DFT-r2SCAN gives Lu3TaO7 (C2221) a unit cell volume (44 atoms) of 561.0 Å³.

r²SCAN+U predicts that BaNi(TeO3)2 (P-3) has a cell volume of 198.8 Å³ and a number of atoms in the cell of 10.

DFT-r2SCAN predicts that NaRb2TlBr6 (R-3) has a unit cell volume (hexagonal axes, Z = 3) of 1038 Å³ and a volume per atom of 34.62 Å³.

DFT-PBE gives MgScZr6Si8 (C2) a cell volume V of 569.3 Å³, a number of formula units Z of 2 and a volume per atom of 17.79 Å³.

DFT-PBEsol predicts that Si5Ge3 (Cm) has a volume of the conventional unit cell of 334.6 Å³, a number of formula units Z of 2 and a volume per atom of 20.91 Å³.

DFT-r2SCAN gives shandite-type Pd3Pb2S2 a unit-cell volume (hexagonal axes) of 437.2 Å³, a number of formula units Z of 3 and a volume per atom of 20.82 Å³.

r²SCAN+U+rVV10 gives CoInTeO5 (P21/c) a conventional cell volume (64 atoms) of 753.9 Å³.

PET-OMat-S (machine-learned potential) gives hexagonal Ga2S3 (P61) a volume of the conventional unit cell of 686.3 Å³ and a number of formula units Z of 6.

r²SCAN+rVV10 predicts that osmium trichloride (R-3m) has a cell volume V (hexagonal axes) of 1764 Å³ and a number of atoms in the cell of 72.

MACE-MPA-0 (machine-learned potential) predicts that La2PtAuAl6 (Cm) has a unit cell volume (Z = 2) of 414.1 Å³.

DFT-r2SCAN predicts that YGeSbTe4 (Pnma) has a unit cell volume of 972.7 Å³ and a number of formula units Z of 4.

PET-OMat-S (machine-learned potential) predicts that Al3NPAs (P3m1) has a unit cell volume of 107.6 Å³ and a number of atoms in the cell of 6.

AM05 gives YZr3Al8 (P3m1) a unit cell volume of 215.0 Å³, a number of atoms in the cell of 12 and a volume per atom of 17.92 Å³.

PET-MAD-S 1.6 (machine-learned potential) predicts that Zr4TaAl (Amm2) has a unit-cell volume of 251.5 Å³ and a number of atoms in the cell of 12.

PET-OMAD-S (machine-learned potential) predicts that Ti2V2C3 (R3m) has a conventional cell volume (hexagonal axes) of 217.1 Å³, a number of formula units Z of 3 and a volume per atom of 10.34 Å³.

DFT-r2SCAN predicts that Mo2TaNb3Al2C6 (Pm) has a unit cell volume (14 atoms) of 163.2 Å³ and a volume per atom of 11.66 Å³.

DFT-r2SCAN predicts that Hf2BeGe3Se (P4/nmm) has a conventional cell volume of 236.2 Å³, a number of formula units Z of 2 and a volume per atom of 16.87 Å³.

DFT-r2SCAN predicts that LiTa3N4 (Pm-3m) has a unit-cell volume (8 atoms) of 80.40 Å³ and a volume per atom of 10.05 Å³.

rev-vdW-DF2 predicts that InB4P3Sb2 (R3m) has a unit-cell volume (hexagonal axes, 30 atoms) of 505.4 Å³ and a volume per atom of 16.85 Å³.

PET-OMat-S (machine-learned potential) predicts that FeZn2InN (P4/mmm) (remark: not the ground state) has a volume of the conventional unit cell of 72.44 Å³ and a number of atoms in the cell of 5.

MACE-MPA-0 (machine-learned potential) gives PbSeS (P2/m) a volume of the unit cell of 181.2 Å³ and a number of atoms in the cell of 6.

DFT-PBE predicts that fluorite terbium dioxide has a unit cell volume (12 atoms) of 152.0 Å³.

MS-PBEl gives Ti2Hf3CN4 (P-6m2) a unit cell volume of 113.0 Å³ and a number of formula units Z of 1.

DFT-PBEsol predicts that Re6Fe6Al3Ga (Fmm2) has a volume of the unit cell (64 atoms) of 832.2 Å³.